Within DFT-r2SCAN, neutral Ge on the Pd site in rhombohedral PtPdGe4 [#166] (24-atom cell) is found to have a mean radial displacement of the defect's first coordination shell (positive outward) of 0.078 Å and a largest displacement of a host atom of 0.079 Å.
A neutral N vacancy (site 7 of 7) in YSc5InN7 [Cm] (28-atom cell) was studied in DFT-r2SCAN, where its mean radial displacement of the defect's first coordination shell (positive outward) equals 0.092 Å and its largest displacement of a host atom equals 0.117 Å.
Within DFT-r2SCAN, a neutral P-on-Rh antisite (site 2 of 2) in LaRh2P2 [P3221] (30-atom cell) is found to have a mean radial displacement of the defect's first coordination shell (positive outward) of -0.051 Å and a largest displacement of a host atom of 0.144 Å.
Within DFT-r2SCAN, a neutral O vacancy (site 7 of 8) in Cd3Ga2GeO8 [Cm] (28-atom cell) is found to have a mean radial displacement of the defect's first coordination shell (positive outward) of -0.065 Å and a largest displacement of a host atom of 0.478 Å.
A neutral O vacancy (site 1 of 3) in rhombohedral Sr3Gd4O9 [#146] (32-atom cell) was studied in DFT-PBEsol, where its mean radial displacement of the defect's first coordination shell (positive outward) equals 0.111 Å and its largest displacement of a host atom equals 0.195 Å.
A neutral Zr vacancy in hexagonal Mg3Zr [#194] (24-atom cell) was studied in DFT-r2SCAN, where its mean radial displacement of the defect's first coordination shell (positive outward) equals -0.017 Å and its largest displacement of a host atom equals 0.107 Å.
A neutral S vacancy (site 8 of 8) in trigonal ZrWMo2S8 [#156] (36-atom cell) was studied in r²SCAN+rVV10, where its mean radial displacement of the defect's first coordination shell (positive outward) equals -0.002 Å and its largest displacement of a host atom equals 0.081 Å.
A neutral O vacancy (next to 6 Zn) in monoclinic MgZn5O6 [#12] (36-atom cell) was studied in DFT-HSE06, where its mean radial displacement of the defect's first coordination shell (positive outward) equals -0.066 Å and its largest displacement of a host atom equals 0.071 Å.
Within DFT-r2SCAN, a neutral P-on-Cd antisite in LaAgCdP2 [P3m1] (30-atom cell) is found to have a mean radial displacement of the defect's first coordination shell (positive outward) of -0.038 Å and a largest displacement of a host atom of 0.090 Å.
Within DFT-r2SCAN, a neutral Ta vacancy in orthorhombic TaNb3VN5 [#38] (50-atom cell) is found to have a mean radial displacement of the defect's first coordination shell (positive outward) of 0.127 Å and a largest displacement of a host atom of 0.146 Å.
A neutral W vacancy (4-fold site) in AgBiW2O8 [C2/m] (24-atom cell) was studied in DFT-PBEsol (remark: doubtful: a label or description may not fit the structure that was computed), where its mean radial displacement of the defect's first coordination shell (positive outward) equals 0.359 Å.
A neutral Mg vacancy (next to 1 Ca, 10 Mg and 1 Zr) in hexagonal CaMg14Zr [#187] (32-atom cell) was studied in DFT-r2SCAN, where its mean radial displacement of the defect's first coordination shell (positive outward) equals -0.140 Å and its largest displacement of a host atom equals 2.023 Å.
Within DFT-r2SCAN, a neutral Nb vacancy in tetragonal Sr2NbO4 [#139] (35-atom cell) is found to have a mean radial displacement of the defect's first coordination shell (positive outward) of 0.160 Å and a largest displacement of a host atom of 0.329 Å.
Within DFT-r2SCAN, a neutral Te vacancy (3-fold site) in monoclinic Nb2Te3 [#11] (30-atom cell) is found to have a mean radial displacement of the defect's first coordination shell (positive outward) of -0.038 Å and a largest displacement of a host atom of 0.202 Å.
Within DFT-PBEsol, a neutral Ti vacancy (site 2 of 6) in monoclinic Ti6PtNiSi8 [#6] (32-atom cell) is found to have a mean radial displacement of the defect's first coordination shell (positive outward) of -0.085 Å and a largest displacement of a host atom of 0.200 Å.
Within DFT-HSE06, neutral Sn on the Si site in tetragonal SnGe2SiSe8 [#81] (48-atom cell) is found to have a mean radial displacement of the defect's first coordination shell (positive outward) of 0.258 Å and a largest displacement of a host atom of 0.259 Å.
A neutral Ga vacancy (site 1 of 3) in tetragonal Y2Ir3PdGa4 [#115] (30-atom cell) was studied in DFT-r2SCAN, where its mean radial displacement of the defect's first coordination shell (positive outward) equals -0.688 Å and its largest displacement of a host atom equals 0.700 Å.
Within DFT-r2SCAN, a neutral C vacancy (site 1 of 2) in orthorhombic ZrNb2C3 [#71] (30-atom cell) is found to have a mean radial displacement of the defect's first coordination shell (positive outward) of 0.095 Å and a largest displacement of a host atom of 0.133 Å.
A neutral Te vacancy (site 3 of 7) in monoclinic Nb3WSeTe7 [#8] (36-atom cell) was studied in r²SCAN+rVV10, where its mean radial displacement of the defect's first coordination shell (positive outward) equals 0.310 Å and its largest displacement of a host atom equals 1.673 Å.
Within r²SCAN+D3(BJ), a neutral Se vacancy (site 5 of 5) in trigonal ZrTa2Pt2Se10 [#164] (45-atom cell) is found to have a mean radial displacement of the defect's first coordination shell (positive outward) of -0.032 Å and a largest displacement of a host atom of 0.083 Å.
Within DFT-r2SCAN, neutral Bi on the Sn site (site 1 of 2) in tetragonal Pd12Sn3Bi [#123] (32-atom cell) is found to have a mean radial displacement of the defect's first coordination shell (positive outward) of 0.032 Å and a largest displacement of a host atom of 0.062 Å.
Neutral Pt on the Se site (site 5 of 6) in trigonal HfZrPtSe6 [#156] (36-atom cell) was studied in r²SCAN+rVV10, where its mean radial displacement of the defect's first coordination shell (positive outward) equals -0.108 Å and its largest displacement of a host atom equals 0.158 Å.
Neutral Hg on the Ba site (7-fold site) in orthorhombic Ba2HgSb2 [#36] (30-atom cell) was studied in DFT-r2SCAN, where its mean radial displacement of the defect's first coordination shell (positive outward) equals -0.125 Å and its largest displacement of a host atom equals 0.612 Å.
Within DFT-r2SCAN, a neutral Al vacancy (next to 8 Al, 2 Sc and 2 Ti) in tetragonal ScTiAl6 [#123] (32-atom cell) is found to have a mean radial displacement of the defect's first coordination shell (positive outward) of -0.021 Å and a largest displacement of a host atom of 0.085 Å.